Computed values

| Compound | Symmetry | Method | Remark | Result |
|---|---|---|---|---|
| LiAgSO4 | I-4 | r²SCAN shifted to the HSE06 gap | - | threshold energy for direct absorption of 1 per micrometer 5.58 eV; calculated blueshift of the absorption onset from the bandgap 0.90 eV; threshold energy for direct absorption of 10 per micrometer 8.49 eV; 589 nm absorption coefficient due to k-conserving transitions 0.00 per μm; ideal PCE at 0.5 μm absorber thickness (direct transitions only) 0.0 % |
| La5Si2BO13 | Pm | r²SCAN shifted to the HSE06 gap | - | threshold energy for direct absorption of 1 per micrometer 6.33 eV; calculated blueshift of the absorption onset from the bandgap 0.20 eV; threshold energy for direct absorption of 10 per micrometer 6.58 eV; 589 nm absorption coefficient due to k-conserving transitions 0.00 per μm; ideal PCE at 0.5 μm absorber thickness (direct transitions only) 0.0 % |
| Hf2La2O7 | Cmc21 | r²SCAN shifted to the HSE06 gap | - | threshold energy for direct absorption of 1 per micrometer 5.84 eV; calculated blueshift of the absorption onset from the bandgap 0.16 eV; threshold energy for direct absorption of 10 per micrometer 6.24 eV; 589 nm absorption coefficient due to k-conserving transitions 0.00 per μm; ideal PCE at 0.5 μm absorber thickness (direct transitions only) 0.0 % |
| C12H8N6O2S | C2/c | r²SCAN+rVV10 shifted to the HSE06 gap | - | threshold energy for direct absorption of 1 per micrometer 3.97 eV; calculated blueshift of the absorption onset from the bandgap 0.10 eV; threshold energy for direct absorption of 10 per micrometer 4.03 eV; 589 nm absorption coefficient due to k-conserving transitions 0.00 per μm; ideal PCE at 0.5 μm absorber thickness (direct transitions only) 0.0 % |
| Na3Ba2UO6 | C2/m | r²SCAN+U shifted to the HSE06 gap | - | threshold energy for direct absorption of 1 per micrometer 3.91 eV; calculated blueshift of the absorption onset from the bandgap 0.45 eV; threshold energy for direct absorption of 10 per micrometer 5.51 eV; 589 nm absorption coefficient due to k-conserving transitions 0.00 per μm; ideal PCE at 0.5 μm absorber thickness (direct transitions only) 0.2 % |
| Tl2BaTa2O7 | I4/mmm | r²SCAN shifted to the HSE06 gap | - | threshold energy for direct absorption of 1 per micrometer 4.28 eV; calculated blueshift of the absorption onset from the bandgap 1.28 eV; threshold energy for direct absorption of 10 per micrometer 4.32 eV; 589 nm absorption coefficient due to k-conserving transitions 0.00 per μm; ideal PCE at 0.5 μm absorber thickness (direct transitions only) 0.0 % |
| ThNaKF6 | P-3 | r²SCAN shifted to the HSE06 gap | - | threshold energy for direct absorption of 1 per micrometer 9.49 eV; calculated blueshift of the absorption onset from the bandgap 0.18 eV; threshold energy for direct absorption of 10 per micrometer 9.62 eV; 589 nm absorption coefficient due to k-conserving transitions 0.00 per μm; ideal PCE at 0.5 μm absorber thickness (direct transitions only) 0.0 % |
| Cr(Se2O5)(HSeO3) | P21/c | r²SCAN+U shifted to the HSE06 gap | - | threshold energy for direct absorption of 1 per micrometer 4.76 eV; calculated blueshift of the absorption onset from the bandgap 0.07 eV; 589 nm absorption coefficient due to k-conserving transitions 0.00 per μm; ideal PCE at 0.5 μm absorber thickness (direct transitions only) 0.0 % |
| Sb6O5F8 | P1 | r²SCAN+rVV10 shifted to the HSE06 gap | - | threshold energy for direct absorption of 1 per micrometer 4.39 eV; calculated blueshift of the absorption onset from the bandgap 0.07 eV; threshold energy for direct absorption of 10 per micrometer 4.98 eV; 589 nm absorption coefficient due to k-conserving transitions 0.00 per μm; ideal PCE at 0.5 μm absorber thickness (direct transitions only) 0.0 % |
| PrSrKBr6 | P-31c | r²SCAN+rVV10 shifted to the HSE06 gap | 4f levels left out | threshold energy for direct absorption of 1 per micrometer 5.49 eV; calculated blueshift of the absorption onset from the bandgap 0.14 eV; threshold energy for direct absorption of 10 per micrometer 5.56 eV; 589 nm absorption coefficient due to k-conserving transitions 0.00 per μm; ideal PCE at 0.5 μm absorber thickness (direct transitions only) 0.0 % |
| RhCdAgCl6 | P-31c | r²SCAN shifted to the HSE06 gap | - | threshold energy for direct absorption of 1 per micrometer 3.13 eV; calculated blueshift of the absorption onset from the bandgap 0.21 eV; threshold energy for direct absorption of 10 per micrometer 3.19 eV; 589 nm absorption coefficient due to k-conserving transitions 0.00 per μm; ideal PCE at 0.5 μm absorber thickness (direct transitions only) 3.1 % |
| SnCdGe2Cl8 | P-1 | r²SCAN+rVV10 shifted to the HSE06 gap | - | threshold energy for direct absorption of 1 per micrometer 3.67 eV; calculated blueshift of the absorption onset from the bandgap 0.33 eV; threshold energy for direct absorption of 10 per micrometer 3.91 eV; 589 nm absorption coefficient due to k-conserving transitions 0.00 per μm; ideal PCE at 0.5 μm absorber thickness (direct transitions only) 0.6 % |